First-principles data

At the PET-OMat-S (machine-learned potential) level, Sn5Si3 (P-43m, No. 215) shows a unit cell volume of 240.4 Å³, a number of formula units Z of 1 and a volume per atom of 30.05 Å³.
According to DFT-r2SCAN, L12 MnNi3 has a unit cell volume (4 atoms) of 44.66 Å³.
At the DFT-r2SCAN level, Zr5Nb2O12 (Imm2, No. 44) shows a unit cell volume (38 atoms) of 501.2 Å³.
According to DFT-PBE, GaSb has a unit cell volume of 240.2 Å³, a number of formula units Z of 4 and a volume per atom of 30.02 Å³.